Simulation summary

Task: estimate the r2SCAN with spin–orbit coupling result for monoclinic TlThSe₂Cl [P2₁/m].
Answer: magnitude of the valence-band spin splitting 0.00 meV, spin-splitting coefficient α_VB 0.00 eV Å, conduction-band spin splitting 0.00 meV and conduction-band spin-splitting constant α 0.00 eV Å

Task: estimate the DFT (r2SCAN) result for rhombohedral Sc₂Zn₁₆Al [R3m].
Answer: C11 179 GPa, C12 60.3 GPa, C13 53.6 GPa, C33 191 GPa, C44 63.3 GPa and C14 -1.5 GPa